| Compound | Space group | Theory | Remark | E_form [eV atom⁻¹] | lab value |
|---|---|---|---|---|---|
| BiAuCu2PdMg | Cm, No. 8 | PBEsol | - | -0.2 | - |
| Na3FeSe3 | P21/c | r²SCAN | - | -1.0 | - |
| Mg-Zr-Co compound MgZr4Co5 | P4/mmm, No. 123 | MS1 | doubtful | -0.4 | - |
| gold iodide (AuI) | P42/ncm, No. 138 | revPBE | it relaxed far from the starting structure | -0.2 | formation enthalpy = 0 eV/atom (298 K) |
| Mg-Co-Sn compound Mg2Co2Sn | P4/mbm, No. 127 | r²SCAN | - | 0.1 | - |
| ZnBa2TeSe5 | Cmc21, No. 36 | r²SCAN+rVV10 | - | -1.3 | - |
| Sc5Ge3N | P63/mcm, No. 193 | r²SCAN | - | -1.2 | - |
| manganese iron sulfide (MnFeS3) | P21/m, No. 11 | PBEsol | - | -0.6 | - |